Computed values

Sc₂Co₃Zn in P6₃/mmc by r2SCAN -> interband part of Im ε(ω) at a photon energy of 3 eV 12, interband part of Im ε(ω) at a photon energy of 5 eV 6.9
ordered Mg₀.₅Cd₀.₅Te₀.₅Se₀.₅ in R3m, for T = 300 K by r2SCAN+rVV10 -> median mean free path of heat-carrying phonons 50 nm, median phonon group velocity (heat-carrying modes) 1.8 km s⁻¹, median τ of heat-carrying phonons 28 ps
AlO(OH) in Pmn21, at 600 K by r2SCAN -> frequency below which phonons contribute 50% of κ_L 220 cm^-1, frequency below which phonons contribute 90% of κ_L 463 cm^-1
rubidium perrhenate (RbReO₄) in I4₁/a, holes by r2SCAN + spin-orbit coupling (remark: The holes are so heavy that they may hop rather than move in bands, which the calculation assumes) -> Seebeck coefficient α for a doping density of 1e+18/cm³ at room temperature 820 μV/K, Seebeck coefficient α for a doping density of 1e+19/cm³ at room temperature 622 μV/K, Seebeck coefficient α for a doping density of 1e+20/cm³ at room temperature 424 μV/K, Seebeck coefficient α for a doping density of 1e+21/cm³ at room temperature 229 μV/K
Mn₄Pt₂ZnCu in C222 by PBEsol -> DOS within ~0.2 eV of E_F 0.580 states/eV per atom, spin polarisation near the Fermi level -36.07 %, maximum atom-resolved spin moment 3.258 Bohr magnetons
LiScNiSi in F-43m, +1.2% biaxial strain in the (001) plane by PBEsol -> calculated smallest valence-to-conduction band gap at the same k-point 1.065 eV
C₁₁H₁₁FN₂O in P2₁ by r2SCAN+rVV10 -> average volume of carbon atoms by Bader partitioning 9.5 Å3, average volume of hydrogen atoms by Bader partitioning 6.0 Å3, average volume of oxygen atoms by Bader partitioning 16.4 Å3, average volume of nitrogen atoms by Bader partitioning 13.2 Å3, average volume of fluorine atoms by Bader partitioning 16.4 Å3
Mg₄AgSn in C2/c by r2SCAN -> DOS at the Fermi level 0.34 per eV per atom
NaGaSeS in I2₁2₁2₁ by r2SCAN+rVV10 shifted to the HSE06 gap -> photon energy hν at the 1 per micron onset of direct absorption 3.41 eV, calculated excess of the optical onset over the energy gap 0.12 eV, photon energy hν at the 10 per micron onset of direct absorption 4.32 eV, α at 589 nm (direct transitions only) 0.00 per μm, ideal solar conversion efficiency of a 0.5 micron thick PV cell without phonon-assisted absorption 1.6 %
ScZrCu in Fmmm by r2SCAN -> wavelength at the reflectance minimum 420 nm, reflectivity at the bottom of the spectral dip 50 %
LiVO3 in P21/c by r2SCAN (remark: without LO-TO splitting) -> highest-frequency Γ mode without LO–TO splitting 1038 cm^-1
iron platinum (FePt) in P4/mmm, fixed TaPt cell by r2SCAN -> lowest optical phonon frequency at Γ (imaginary shown as negative) 96.47 cm^-1
sodium nickel oxide (NaNiO₂) in Pmmn, (010) face, 6.8 Å thick film by PET-OMat-S (machine-learned potential) -> γ_surf 0.35 J/m2
Pd₄SiP in Pnma by r2SCAN -> formation enthalpy -0.59 eV/atom
HgZnF6 in P-1 by HSE06 -> calculated band-gap energy 0.44 eV
AlSb in F-43m, temperature: 600 by Boltzmann equation in r2SCAN+rVV10 -> BTE-calculated mean phonon thermal conductivity κ_ph at 600 K using the r²SCAN functional 22.84 W m⁻¹ K⁻¹, κ_lat along the lowest-conductivity axis (T = 600 K, BTE, r²SCAN) 22.84 W m⁻¹ K⁻¹, r2SCAN Boltzmann-transport lattice thermal conductivity anisotropy (highest/lowest direction) at 600 K 1.00, average relative linewidth ⟨Γ/ω⟩ at 600 K from the r2SCAN phonon Boltzmann equation 0.62 %, off-diagonal share of the lattice thermal conductivity at 600 K from r2SCAN Boltzmann transport 0.78 %
Lu3RhNi2 in P4/mmm, on the lattice of Sc3RhNi2 by PBEsol -> DOS within ~0.2 eV of E_F 0.530 states/eV per atom
NiRhF₆ in R-3, for T = 600 K by r2SCAN+U -> phonon frequency at 50% of cumulative κ_lat (grain size 100 nm) 76 cm^-1, phonon frequency at 90% of cumulative κ_lat (grain size 100 nm) 198 cm^-1
AlN (10-10) [P6₃mc] on CaO (100) [Fm-3m] by r2SCAN+rVV10 with HSE06 band edges -> valence-band offset (AlN minus CaO) 0.93 eV, conduction-band offset (AlN minus CaO) 1.26 eV
Mg3Gd2Co2 in C2/m by MACE-MPA-0 (machine-learned potential) -> formation enthalpy -0.12 eV/atom
YRu₂Ge₂ in I4/mmm by r2SCAN -> root-mean-square displacement of Y along one axis at 298 K 0.089 Å, root-mean-square displacement of Ru along one axis at 298 K 0.067 Å, root-mean-square displacement of Ge along one axis at 298 K 0.070 Å
Ta₂Ru₃Zn in P4/mmm by r2SCAN -> principal component of the electric field gradient at the tantalum site 9.31 ×10²¹ V/m², tantalum electric field gradient (EFG) asymmetry parameter 0.00, magnitude of the Ta quadrupole coupling constant 713 MHz, highest zero-field quadrupole resonance frequency of the Ta nuclei 153 MHz, principal component of the electric field gradient at the zinc site -1.83 ×10²¹ V/m², zinc electric field gradient (EFG) asymmetry parameter 0.00
Li (110) [Im-3m] grown on TaB₂ (10-11) [P6/mmm] by r2SCAN+rVV10 -> separation work 2.22 J/m2, shortest interatomic distance across the interface 2.23 Å, contact potential difference -1.29 eV
Rb2NiRh3F12 in R-3m by r2SCAN+U -> saturation magnetic polarisation J_s 0.042 T, degree of spin polarisation at the Fermi energy -100 %
AuAg14Bi in Amm2, neutral Ag vacancy (site 1 of 7), 32-atom cell, from the pure elements by HSE06 (remark: doubtful: it includes the strain energy of another functional's geometry) -> energy of formation 0.86 eV
Ti2Ge in I4/mmm by PBEsol -> bulk modulus 136 GPa
Cu₂OF₂ in Ibam by r2SCAN+U -> antiferromagnetic ordering temperature 73 K, magnetic transition temperature (MFA) 148 K, asymptotic Curie temperature -72 K, spin-wave bandwidth 96 meV, speed of the fastest magnons 22 km s⁻¹, slowest magnon speed 5.5 km s⁻¹
SnNbF6 in C2/m by r2SCAN -> F 2p orbital occupancy per atom 5.6, mean energy of the filled fluorine 2p states measured from the valence band edge -6.74 eV
YbAl₂Si₂O₈ in P-3c1 by r2SCAN -> principal component of the electric field gradient at the aluminum site -1.00 ×10²¹ V/m², aluminum electric field gradient (EFG) asymmetry parameter 0.00, magnitude of the Al quadrupole coupling constant 3.55 MHz, highest zero-field quadrupole resonance frequency of the Al nuclei 1.06 MHz, principal component of the electric field gradient at the silicon site -1.18 ×10²¹ V/m², silicon electric field gradient (EFG) asymmetry parameter 0.00
ordered CuI₀.₅Cl₁.₅ in Pm by HSE06 -> calculated band-gap energy 1.39 eV
D019 WIr₃ by r2SCAN -> pressure shift rate of the highest-frequency vibrational mode 1.4 cm-1/GPa, Gruneisen parameter of the highest phonon mode 2.67, minimum of −∂ln ω_i/∂ln V over modes with ω_i ≥ 50 cm-1 1.6, bulk modulus B 380 GPa
Tl₂ZrS₃ in P2₁/m by HSE06 + spin-orbit coupling -> intrinsic charge-carrier density (n_i, 900 K) 2.7e+16 cm⁻³